tetragonal InTe (space group I4/mcm) was studied in DFT-LDA, where its conventional cell volume (16 atoms) equals 473.4 Å³.